First-principles data

compound, space group, theory, remark, result
Hg2Zn3S2Te3, R3m, vdW-DF3-opt2, doubtful: it includes the strain energy of another functional's geometry, formation energy -0.32 eV per atom
Ge2SbSe3, P21/m, r2SCAN, -, density of states within about 0.4 eV of the Fermi level 0.204 states/eV per atom
TlTmS2, R-3m, r²SCAN+rVV10 shifted to the HSE06 gap, 4f levels left out, theoretical onset above band gap 1.44 eV; onset of direct absorption at 10 per μm 3.70 eV; direct absorption at 589 nm 0.00 per μm; efficiency of an ideal solar cell 0.5 μm thick by direct absorption 1.1 %
Na2AsS2, C2/m, r2SCAN, -, reflectance (450 nm) 15 %; reflectance (550 nm) 27 %; reflectance (633 nm) 39 %; reflectance (650 nm) 39 %